Simulation summary

* Zr2W3Ni (C2), at 8 GPa: PBEsol (remark: doubtful: the cells may differ in a second way, such as a distortion that only some of them made, so their differences needn't come from the stated change) average distance from the Zr site to its 12 nearest neighbors 2.890 Å